Simulation summary

formula; symmetry; theory; heat of formation [eV/atom]
BaSm2ZnO5; Pnma; HSE06+D3; -3.04
AgZnGaTe3; Cm; r2SCAN+rVV10; -0.36
BaMgLi2V2O8; P-3; DFT (PBEsol); -2.67
ScNb2Zn6; P6/mmm; DFT (r2SCAN); -0.18
Ca9Mo2O9; I4/mmm; DFT (r2SCAN); -2.79
ZrTiCu2Ge4; P4mm; DFT (r2SCAN); -0.42
Na2Zn3(SeO3)4; C2/c; DFT (PBE); -1.20
ErFe5P3; Pnma; DFT (r2SCAN); -0.63